At the PBE+U level, cesium chromium oxide (Cs2Cr4O7) (Cm, no. 8) shows a unit cell volume (Z = 2) of 365.0 Å³.